Formula, System, Method, Remark, Result
1T-ZrS₂, n-type carriers, r2SCAN + spin-orbit coupling, "The undoped crystal's own electrons and holes change the coefficient by 10 μV/K or more up to 10¹⁸ per cm³ at 900 K, and the second set's often at heavier doping and lower temperature too. Those values hang on the gap, and on giving electrons and holes the same relaxation time. r2SCAN usually makes a gap too narrow. HSE06 gives these bands a gap of 1.66 eV", 900 K Seebeck coefficient when doped to 1e+18 carriers per cubic centimeter -680 uV/K; 900 K Seebeck coefficient when doped to 1e+19 carriers per cubic centimeter -563 uV/K; 900 K Seebeck coefficient when doped to 1e+20 carriers per cubic centimeter -367 uV/K; 900 K Seebeck coefficient when doped to 1e+21 carriers per cubic centimeter -183 uV/K
hexagonal MoSe₂ (0001) with an orthorhombic TaVO₅ (100) overlayer, -, r2SCAN+rVV10 with HSE06 band edges, -, VBM of TaVO₅ relative to MoSe₂ -3.19 eV; CBM of TaVO₅ relative to MoSe₂ -1.09 eV